a learned potential, quasi-harmonic to first order, at constant pressure, on a structure that the potential relaxed and DFT didn't predicts that La4Te3 (I-43d) has a MLIP-predicted specific heat at constant pressure at room temperature of 173.6 J/(mol K).
a learned potential, quasi-harmonic to first order, at constant pressure, on a structure that the potential relaxed and DFT didn't gives La2Pd3Ge4 (Cmcm) a MLIP-predicted specific heat at constant pressure at room temperature of 219.6 J/(mol K).
DFT-PBEsol predicts that SrWS4 (I41/a) has a softest optical mode frequency at q = 0 (negative if unstable) of 18.86 cm^-1, an average linear thermal expansion coefficient at room temperature of 14.94 ppm/°C, a Grüneisen γ(300 K) of 1.139, a heat capacity at room temperature under constant pressure of 137.76 J/(mol K) and a S at 298.15 K of 216.84 J/(mol K).
PBEsol, quasi-harmonic to first order, at constant pressure, with the electrons' part, if any gives Zr3Nb6Ge2C7 (R-3m) a molar heat capacity Cp at room temperature using the PBEsol functional of 356 J/(mol K).
DFT-PBEsol predicts that NaCl-type scandium monoantimonide (ScSb) has an average linear thermal expansion coefficient at room temperature of 11.02 ppm/°C, a Grüneisen γ(300 K) of 1.475, a heat capacity at room temperature under constant pressure of 48.38 J/(mol K) and a S at 298.15 K of 71.26 J/(mol K).
PET-OMAD-S (machine-learned potential) gives KLaO2 (R-3m) a S at 298.15 K of 114.96 J/(mol K).
DFT-PBE predicts that rock-salt HfC (Fm-3m) has an average linear thermal expansion coefficient at room temperature of 5.715 ppm/°C, a Grüneisen γ(300 K) of 1.634, a heat capacity at room temperature under constant pressure of 38.50 J/(mol K) and a S at 298.15 K of 40.46 J/(mol K). When HfC (Fm-3m) is measured, the linear thermal expansion coefficient is 6.59 10⁻⁶/K (298 to 885 K), the heat capacity is 37.4 J/(mol K) (B1) and the standard entropy is 40.1 J/(mol K) (298 K).
PET-OMAD-S (machine-learned potential) predicts that EuGe2-type strontium digermanide (SrGe2) has a S at 298.15 K of 117.99 J/(mol K).